Li6ZnI8 (space group Fm-3m) / r²SCAN+rVV10 / electric field gradient (EFG) Vzz at lithium nuclei 0.00 ×10²¹ V/m² / electric field gradient (EFG) Vzz at zinc nuclei 0.00 ×10²¹ V/m²
C7H7N5S (space group C2/c) / r²SCAN+rVV10 / electric field gradient (EFG) Vzz at sulfur nuclei 22.1 ×10²¹ V/m² / EFG asymmetry parameter η at the S site 0.48 / S NQCC (absolute value) 37.1 MHz / highest S NQR frequency 19.2 MHz
BaSr2Mg2 (space group Cmcm) / r2SCAN meta-GGA / electric field gradient (EFG) Vzz at barium nuclei 2.16 ×10²¹ V/m² / EFG asymmetry parameter η at the Ba site 0.95 / Ba NQCC (absolute value) 12.3 MHz / highest Ba NQR frequency 7.03 MHz
Ba4RhAsBr2 (space group P2/m) / r²SCAN+rVV10 / electric field gradient (EFG) Vzz at rhodium nuclei -1.17 ×10²¹ V/m² / EFG asymmetry parameter η at the Rh site 0.68 / electric field gradient (EFG) Vzz at arsenic nuclei 4.33 ×10²¹ V/m² / EFG asymmetry parameter η at the As site 0.02 / As NQCC (absolute value) 32.5 MHz / highest As NQR frequency 16.3 MHz
SrLaSn (space group P6_3/mmc) / r2SCAN meta-GGA / electric field gradient (EFG) Vzz at strontium nuclei 2.33 ×10²¹ V/m² / EFG asymmetry parameter η at the Sr site 0.00 / Sr NQCC (absolute value) 17.2 MHz / highest Sr NQR frequency 2.86 MHz / electric field gradient (EFG) Vzz at lanthanum nuclei -3.78 ×10²¹ V/m² / EFG asymmetry parameter η at the La site 0.00
Y2PbAt2 (space group R-3m) / r²SCAN+rVV10 / electric field gradient (EFG) Vzz at yttrium nuclei 0.35 ×10²¹ V/m² / EFG asymmetry parameter η at the Y site 0.00 / electric field gradient (EFG) Vzz at lead nuclei 1.48 ×10²¹ V/m² / EFG asymmetry parameter η at the Pb site 0.00 / electric field gradient (EFG) Vzz at astatine nuclei 0.56 ×10²¹ V/m² / EFG asymmetry parameter η at the At site 0.00
Sr2Cu4BiAs3 (space group P-4m2) / r2SCAN meta-GGA / electric field gradient (EFG) Vzz at strontium nuclei 2.18 ×10²¹ V/m² / EFG asymmetry parameter η at the Sr site 0.04 / Sr NQCC (absolute value) 16.1 MHz / highest Sr NQR frequency 2.68 MHz / electric field gradient (EFG) Vzz at bismuth nuclei -73.0 ×10²¹ V/m² / EFG asymmetry parameter η at the Bi site 0.00
HfCoB3 (space group Cmcm) / r2SCAN meta-GGA / electric field gradient (EFG) Vzz at hafnium nuclei -6.65 ×10²¹ V/m² / EFG asymmetry parameter η at the Hf site 0.84 / Hf NQCC (absolute value) 542 MHz / highest Hf NQR frequency 107 MHz / electric field gradient (EFG) Vzz at cobalt nuclei 2.51 ×10²¹ V/m² / EFG asymmetry parameter η at the Co site 0.73
Rb2HfI5Br (space group I4mm) / r²SCAN+rVV10 / electric field gradient (EFG) Vzz at rubidium nuclei 0.51 ×10²¹ V/m² / EFG asymmetry parameter η at the Rb site 0.13 / Rb NQCC (absolute value) 1.66 MHz / highest Rb NQR frequency 0.832 MHz / electric field gradient (EFG) Vzz at hafnium nuclei -7.68 ×10²¹ V/m² / EFG asymmetry parameter η at the Hf site 0.00
C6H4N2Se (space group P2_1/c) / r²SCAN+rVV10 / electric field gradient (EFG) Vzz at selenium nuclei -64.1 ×10²¹ V/m² / EFG asymmetry parameter η at the Se site 0.70
SrLaMgRuO6 (space group Pc) / r2SCAN meta-GGA / electric field gradient (EFG) Vzz at strontium nuclei -4.05 ×10²¹ V/m² / EFG asymmetry parameter η at the Sr site 0.53 / Sr NQCC (absolute value) 29.9 MHz / highest Sr NQR frequency 4.87 MHz / electric field gradient (EFG) Vzz at lanthanum nuclei -9.59 ×10²¹ V/m² / EFG asymmetry parameter η at the La site 0.46
LaYNi2P2 (space group P-3m1) / r2SCAN meta-GGA / electric field gradient (EFG) Vzz at lanthanum nuclei -8.19 ×10²¹ V/m² / EFG asymmetry parameter η at the La site 0.00 / La NQCC (absolute value) 40.8 MHz / highest La NQR frequency 8.74 MHz / electric field gradient (EFG) Vzz at yttrium nuclei -1.50 ×10²¹ V/m² / EFG asymmetry parameter η at the Y site 0.00
Sr2RhPt (space group Amm2) / r2SCAN meta-GGA / electric field gradient (EFG) Vzz at rhodium nuclei -2.57 ×10²¹ V/m²
YPt2Ge3 (space group C2/m) / r2SCAN meta-GGA / electric field gradient (EFG) Vzz at yttrium nuclei 7.25 ×10²¹ V/m² / EFG asymmetry parameter η at the Y site 0.43
Ga2GeS (space group I-42d) / r2SCAN meta-GGA / electric field gradient (EFG) Vzz at gallium nuclei -14.3 ×10²¹ V/m² / EFG asymmetry parameter η at the Ga site 0.41 / Ga NQCC (absolute value) 59.3 MHz / highest Ga NQR frequency 30.5 MHz / electric field gradient (EFG) Vzz at germanium nuclei -0.55 ×10²¹ V/m² / EFG asymmetry parameter η at the Ge site 0.00
CaRhPtAl5 (space group Imm2) / r2SCAN meta-GGA / electric field gradient (EFG) Vzz at calcium nuclei 3.61 ×10²¹ V/m² / EFG asymmetry parameter η at the Ca site 0.30 / Ca NQCC (absolute value) 3.57 MHz / highest Ca NQR frequency 0.757 MHz / electric field gradient (EFG) Vzz at rhodium nuclei 4.30 ×10²¹ V/m² / EFG asymmetry parameter η at the Rh site 0.26